Computed values

[r²SCAN] ZrGeSb (space group P4/nmm): zero-point volume expansion = 0.37 % of volume, equilibrium volume at 300 K = 21.41 Å3/atom, density at 300 K = 7.38 g/cm^3, bulk modulus K_0 in the static approximation = 104 GPa, bulk modulus K at T = 0 K = 103 GPa, bulk modulus K at T = 300 K = 100 GPa
[r²SCAN] Fe15Ir (space group Pm-3m): zero-point volume expansion = 0.54 % of volume, equilibrium volume at 300 K = 12.10 Å3/atom, density at 300 K = 8.83 g/cm^3, bulk modulus K_0 in the static approximation = 186 GPa, bulk modulus K at T = 0 K = 182 GPa, bulk modulus K at T = 300 K = 176 GPa
[r²SCAN] Ti3InN (space group Pm-3m): zero-point volume expansion = 0.49 % of volume, equilibrium volume at 300 K = 14.87 Å3/atom, density at 300 K = 6.09 g/cm^3, bulk modulus K_0 in the static approximation = 150 GPa, bulk modulus K at T = 0 K = 148 GPa, bulk modulus K at T = 300 K = 146 GPa [lab value: density = 6.15 g/cm³ (cubic, X-ray density)]